Computed values

Task: estimate the r²SCAN result for Ti4Nb4Mo3 (space group C2/m).
Answer: real part of the dielectric function at 633 nm -4.5 and imaginary part of the dielectric function at 633 nm 22

Q: What does r²SCAN give for Hf2ZnAl3 (space group R-3m)?
A: The real part of the dielectric function at 633 nm is 10 and the imaginary part of the dielectric function at 633 nm is 28.

Q: What does r²SCAN give for VIrSi (space group P-6m2)?
A: The real part of the dielectric function at 633 nm is 4.9 and the imaginary part of the dielectric function at 633 nm is 22.

Q: What does r²SCAN give for CaMg11Al (space group C2/m)?
A: The real part of the dielectric function at 633 nm is -28 and the imaginary part of the dielectric function at 633 nm is 16.

Q: What does r²SCAN give for TaVCo2 (space group P4/mmm)?
A: The real part of the dielectric function at 633 nm is 13 and the imaginary part of the dielectric function at 633 nm is 22.

Task: estimate the r²SCAN result for MgIn5Ga (space group P4/mmm).
Answer: real part of the dielectric function at 633 nm -40 and imaginary part of the dielectric function at 633 nm 23

Task: estimate the r²SCAN result for Y2Rh3IrSi4 (space group P-4m2).
Answer: real part of the dielectric function at 633 nm -0.99 and imaginary part of the dielectric function at 633 nm 17

Task: estimate the r²SCAN result for SC16 GaAs (space group Pa-3).
Answer: real part of the dielectric function at 633 nm 23 and imaginary part of the dielectric function at 633 nm 7.0